[DFT (PBEsol)] Fe8Al2Si [C2/m]: lowest optical phonon at the zone centre (negative if imaginary) = 148.9 cm⁻¹
[SevenNet-l3i5 (machine-learned potential)] AuNiS2 [R-3m]: lowest optical phonon at the zone centre (negative if imaginary) = 74.87 cm⁻¹
[PET-OMat-S (machine-learned potential)] Ba2Mg4AlSn3 [P-4m2]: lowest optical phonon at the zone centre (negative if imaginary) = -45.14 cm⁻¹
[DFT (r2SCAN)] Bi₂WO₆ [Aea2], under 6 GPa: lowest optical phonon at the zone centre (negative if imaginary) = -101.0 cm⁻¹, mean electronic relative permittivity = 6.006, long-wavelength refractive index (mean over directions) = 2.451
[DFT (r2SCAN)] In₃AlSbAs₃ [Pmm2], under 2 GPa: lowest optical phonon at the zone centre (negative if imaginary) = 43.62 cm⁻¹
[hybrid DFT (HSE06)] stannite Ag₂ZnSnS₄: lowest optical phonon at the zone centre (negative if imaginary) = 49.58 cm⁻¹
[MEAM (force field)] isoferroplatinum (FePt₃) (remark: not the ground state): lowest optical phonon at the zone centre (negative if imaginary) = 122.8 cm⁻¹
[DFT (PBEsol)] Rb2In2SiGe3O12 [P1]: lowest optical phonon at the zone centre (negative if imaginary) = 56.90 cm⁻¹, mean electronic relative permittivity = 3.548, long-wavelength refractive index (mean over directions) = 1.884
[DFT (PBEsol)] K₂Li₄LaAcAs₄ [C2/m], +1% isotropic strain within the (001) plane: lowest optical phonon at the zone centre (negative if imaginary) = 65.79 cm⁻¹
[DFT (r2SCAN)] Ni2STe [P-4m2]: lowest optical phonon at the zone centre (negative if imaginary) = 73.59 cm⁻¹
[DFT-LDA] Co₂NbSi₂ [I4/mmm]: lowest optical phonon at the zone centre (negative if imaginary) = 154.6 cm⁻¹
[DFT (PBEsol)] HfNb2TaN4 [P3m1]: lowest optical phonon at the zone centre (negative if imaginary) = 93.00 cm⁻¹, resistivity from phonons at 300 K (in the basal plane) = 18.45 μΩ cm, resistivity from phonons at 300 K (along c) = 82.09 μΩ cm, electron-phonon coupling constant λ = 0.214, electrons' mean free path at 300 K = 11.80 nm
[DFT (PBEsol)] MgCdZnS3 [Cm]: lowest optical phonon at the zone centre (negative if imaginary) = 64.26 cm⁻¹, mean electronic relative permittivity = 5.404, long-wavelength refractive index (mean over directions) = 2.325
[PET-OMat-S (machine-learned potential)] MgYIr₄ [F4̄3m]: lowest optical phonon at the zone centre (negative if imaginary) = 44.38 cm⁻¹
[MACE-MPA-0 (machine-learned potential)] AgCuGa₄ [P4/mmm]: lowest optical phonon at the zone centre (negative if imaginary) = 62.42 cm⁻¹
[CHGNet 0.3.0+D3(BJ) (machine-learned potential)] HfZr₄S₃Se₇ [P3m1]: lowest optical phonon at the zone centre (negative if imaginary) = 10.25 cm⁻¹
[rVV10] white P [P1̄], under 1.5 GPa: lowest optical phonon at the zone centre (negative if imaginary) = 25.49 cm⁻¹
[DFT (r2SCAN)] AuCu2Zn [P4/mmm]: lowest optical phonon at the zone centre (negative if imaginary) = 102.4 cm⁻¹
[DFT (PBEsol)] CsKRb2Li4Te4 [I4mm]: lowest optical phonon at the zone centre (negative if imaginary) = 53.33 cm⁻¹, mean electronic relative permittivity = 4.670, long-wavelength refractive index (mean over directions) = 2.161, birefringence (extraordinary less ordinary index) = -0.088
[DFT (PBEsol)] Mn₂CoAl [F4̄3m], uniaxial [001] strain of +0.5% (remark: doubtful): lowest optical phonon at the zone centre (negative if imaginary) = 255.4 cm⁻¹
[r2SCAN+D3(BJ)] 1T-HfSe₂ [P3̄m1]: lowest optical phonon at the zone centre (negative if imaginary) = 106.3 cm⁻¹, mean lattice thermal conductivity at 300 K = 9.228 W/(m K), lattice thermal conductivity across the c axis at 300 K = 12.67 W/(m K), mean lattice thermal conductivity at 300 K with a single isotope of each element = 9.326 W/(m K)
[DFT (PBEsol)] BaPtPb3 [I4mm]: lowest optical phonon at the zone centre (negative if imaginary) = 38.98 cm⁻¹
[MACE-MPA-0 (machine-learned potential)] SrCaAuSb [F-43m]: lowest optical phonon at the zone centre (negative if imaginary) = 56.74 cm⁻¹
[PBE0] zinc-blende CdSe, uniaxial [110] strain of +3%: lowest optical phonon at the zone centre (negative if imaginary) = 157.7 cm⁻¹
[DFT (PBEsol)] Ta4CN [C2/m]: lowest optical phonon at the zone centre (negative if imaginary) = 114.6 cm⁻¹, electron-phonon coupling constant λ = 0.406, electrons' mean free path at 300 K = 7.816 nm
[DFT (PBEsol)] ordered Ta₁.₅Nb₀.₅Re [P4/mmm]: lowest optical phonon at the zone centre (negative if imaginary) = 87.05 cm⁻¹
[PET-OMAD-S (machine-learned potential)] HfAgSn2 [P4/mmm]: lowest optical phonon at the zone centre (negative if imaginary) = 87.32 cm⁻¹
[MACE-MPA-0 (machine-learned potential)] PbSrSc₄O₈ [P3̄1m]: lowest optical phonon at the zone centre (negative if imaginary) = -126.3 cm⁻¹
[hybrid DFT (HSE06)] La₄Cd₃Ga [R3̄m]: lowest optical phonon at the zone centre (negative if imaginary) = 50.08 cm⁻¹
[rev-vdW-DF2] TiMoSe₂Te₂ [P6̄m2]: lowest optical phonon at the zone centre (negative if imaginary) = 18.75 cm⁻¹
[DFT (r2SCAN)] Hg₄ZnSe₂Te₃ [R3m]: lowest optical phonon at the zone centre (negative if imaginary) = 16.21 cm⁻¹
[hybrid DFT (HSE06)] Ca3AlO [Pm-3m], -0.5% uniaxial strain along [110]: lowest optical phonon at the zone centre (negative if imaginary) = 152.0 cm⁻¹